DFT results

- Cu2RhAl3 (#123): PBEsol unit cell volume 78.17 Å³, number of atoms in the cell 6